First-principles data

At the MS-B86bl level, Ta2CrFeRu2 [C2/m] (+4.5% uniaxial strain along [100], other dimensions held) (remark: doubtful) shows a total magnetic moment per atom of 0.14 μB/atom.

According to HSE06 hybrid DFT, trigonal Rb2LiCoH6 [P-3m1] has a theoretical energy band gap of 4.65 eV.

According to r2SCAN meta-GGA, hexagonal Nb3Cr2In [P63/mmc] has a volume of 17.3 A^3/atom.

At the DFT (PBEsol) level, orthorhombic RuWO5 [Amm2] shows an enthalpy of formation of -1.62 eV/atom.